r²SCAN+rVV10 with independent particles and HSE06's gap predicts that AsBCd2F4 (P212121) has an electronic permittivity by independent particles of 4.05, a Abbe number of 8.4, a limiting solar efficiency of a film 500 nm thick of 3.2 % and an absorption coefficient at 589 nm of 0.00 per μm.
an independent-particle absorption spectrum (r²SCAN, shifted to HSE06's gap) predicts that AsGaOSr (R3m) has an electronic permittivity by independent particles of 6.87, a spread of the onset of absorption between polarisations of 1.47 eV and a theoretical height of the onset of absorption above the band gap of 0.10 eV.
an independent-particle absorption spectrum (r²SCAN+D4, shifted to HSE06's gap) gives AsGe2S2 (C2/m) an electronic permittivity by independent particles of 7.55, a long-wave birefringence by independent particles of 0.247, a long-wave refractive index by independent particles of 2.75 and a theoretical height of the onset of absorption above the band gap of 0.71 eV.
When Ga2O3 (R-3c) is measured, the electronic permittivity is 3.69 (α, corundum). r²SCAN with independent particles and HSE06's gap predicts that alpha-Ga2O3 (R-3c) has an electronic permittivity by independent particles of 3.68, a Abbe number of 48.8, a spread of the onset of absorption between polarisations of 0.05 eV and an absorption coefficient at 589 nm of 0.00 per μm.
r²SCAN+rVV10 with independent particles and HSE06's gap gives B2Ra3Se6 (R-3c) an electronic permittivity by independent particles of 4.82, a Abbe number of 14.6, a spread of the onset of absorption between polarisations of 0.08 eV and an absorption coefficient at 589 nm of 0.00 per μm.
r²SCAN+rVV10 with independent particles and r²SCAN+rVV10's gap predicts that KMgP2Si (C2/m) has an electronic permittivity by independent particles of 8.00 and a spread of the onset of absorption between polarisations of 0.73 eV.
r²SCAN with independent particles and HSE06's gap predicts that double perovskite LiO6ReSr2 (I4/m) has an electronic permittivity by independent particles of 4.93, a Abbe number of 13.1, a spread of the onset of absorption between polarisations of 0.05 eV, a limiting solar efficiency of a film 500 nm thick of 1.0 % and an absorption coefficient at 589 nm of 0.00 per μm.
Experimentally, FeO (Fm-3m) has an electronic permittivity of 11.13 (298 K, IR reflectivity). r²SCAN+U with independent particles and HSE06's gap gives FeO (C2/c) (gap: HSE06, wavelength: 589, thickness: 500) an electronic permittivity by independent particles of 4.75.